Task: estimate the DFT (r2SCAN) result for EuSn22WO48 [Cmm2].
Answer: formation energy from the elements -1.9 eV per atom

Q: What does r2SCAN+rVV10 give for Cs2CaThS4 [P2/m]?
A: The Bader partial charge averaged over Cs sites is 0.79 e, the Bader partial charge averaged over Ca sites is 1.53 e, the Bader partial charge averaged over Th sites is 2.37 e and the Bader partial charge averaged over S sites is -1.37 e.

Task: estimate the r2SCAN+D3(BJ) result for ScBiO2I2 [P4mm].
Answer: lowest zone-centre optic mode frequency (negative when imaginary) 24.87 cm⁻¹

Task: estimate the hybrid DFT (HSE06) result for Sn on Si's site in amorphous La2Si2O7 (mean over sites) (remark: this method missed its lab check; a learned potential made the glass).
Answer: vertical transition level (0 → -1) relative to the valence band maximum 5.76 eV, vertical (Franck–Condon) 0 → -1 transition level below the CBM 0.09 eV, vertical transition level (-1 → 0) relative to the valence band maximum 1.70 eV, vertical (Franck–Condon) -1 → 0 transition level below the CBM 4.13 eV, vertical transition level (-1 → -2) relative to the valence band maximum 4.74 eV and vertical (Franck–Condon) -1 → -2 transition level below the CBM 1.09 eV

Q: What does DFT (PBEsol) give for SrMg2As2 [I4/mmm]?
A: The lowest zone-centre optic mode frequency (negative when imaginary) is 54.41 cm⁻¹, the strong optical absorption onset E_onset at 10 μm⁻¹ is 1.804 eV, the power reflection coefficient at 589 nm is 45.65 %, the refractive index at 589 nm is 4.538, the optical constant k at λ = 589 nm is 1.651 and the refractive index at 193 nm is 0.949.

Q: What does DFT (r2SCAN) give for Hf3Au4Sn4 [I-42m]?
A: The formation energy from the elements is -0.4 eV per atom.

Q: What does DFT (r2SCAN) give for double perovskite Sr2NdSbO6 (remark: 4f levels left out)?
A: The energy above the ground-state hull is 0.0 meV atom⁻¹, the mass density is 6.03 g/cm^3 and the formation energy with SOC is -2.840 eV per atom.
As measured, Sr2NdSbO6 (tetragonal) has a density of 6.13 g/cm³.

Task: estimate the DFT (r2SCAN) result for Ca4Hf4O11 [Pm] (remark: signs depend on the cell's orientation).
Answer: electro-optic coefficient r31 6.59 pm/V, electro-optic coefficient r53 5.15 pm/V, electro-optic coefficient r11 2.96 pm/V, electro-optic coefficient r51 -2.20 pm/V, electro-optic coefficient r13 -1.61 pm/V and electro-optic coefficient r42 -1.39 pm/V